Computed values

## tetragonal Cl4Fr2Se [I4/mmm]
hybrid DFT (HSE06) results
theoretical band gap: 3.47 eV

## K3Cd2PdF9 [P-3m1]
r2SCAN shifted to the HSE06 gap results
refractive index at 589 nm (across c): 1.54
refractive index at 589 nm (along c): 1.52

## cubic zinc sulfide (110)/tetragonal zinc silicon arsenide (110)
hybrid DFT (HSE06) results
remark: not checked against measurements
valence offset (film less substrate): -1.57 eV
conduction offset (film less substrate): 0.14 eV

## tetragonal AgBHg2Se4 [I-4]
HSE06 with spin–orbit coupling results
undoped Seebeck coefficient (a, 300 K): -719 μV/K
undoped Seebeck coefficient (a, 600 K): -421 μV/K
undoped Seebeck coefficient (a, 900 K): -280 μV/K
undoped Seebeck coefficient (c, 300 K): -714 μV/K
undoped Seebeck coefficient (c, 600 K): -362 μV/K
undoped Seebeck coefficient (c, 900 K): -240 μV/K